Calculated properties

PdTe$_2$(0001)/Na$_3$Sb(0001) interface
functional: r2SCAN+rVV10
shortest nearest-neighbor distance across the interface: 3.03 Å
interface dipole Δ: 1.93 eV

hexagonal Sc$_6$CoBi$_2$ (space group P-62m, hexagonal)
functional: r2SCAN meta-GGA
theoretical E$_{gap}$: 0.00 eV